{"formula": "Th3C2N", "sg": "P-3m1", "xc": "DFT-r2SCAN", "volume of the unit cell [Å³]": 112.9, "number of formula units Z": 1}
{"formula": "hexagonal Mg3Y3CuGe2", "sg": "P-62m, No. 189", "xc": "r2SCAN+D3(BJ)", "unit-cell volume [Å³]": 189.7, "number of atoms in the cell": 9}
{"formula": "tetragonal MnPO4", "sg": "I-4, No. 82", "xc": "r2SCAN+U", "volume of the unit cell [Å³]": 158.3, "number of formula units Z": 2}
{"formula": "monoclinic LaBi2O4Cl", "sg": "P21/c, No. 14", "xc": "DFT-r2SCAN", "cell volume [Å³]": 592.6, "number of formula units Z": 4}
{"formula": "trigonal ordered In0.5Ga0.25Al0.25N", "sg": "P3m1, No. 156", "xc": "DFT-PBEsol", "unit cell volume (8 atoms) [Å³]": 105.2}
{"formula": "rhombohedral Tl2AgGaF6", "sg": "R-3, No. 148", "xc": "DFT-r2SCAN", "volume of the conventional unit cell (hexagonal axes) [Å³]": 476.1, "number of formula units Z": 3, "volume per atom [Å³]": 15.87}
{"formula": "orthorhombic LaGaO3", "sg": "Pnma", "xc": "PET-MAD-S 1.6 (machine-learned potential)", "volume of the conventional unit cell (20 atoms) [Å³]": 235.9}
{"formula": "rhombohedral Sc4Au3In", "sg": "R-3m, No. 166", "xc": "DFT (LDA)", "cell volume (hexagonal axes) [Å³]": 452.8, "number of atoms in the cell": 24}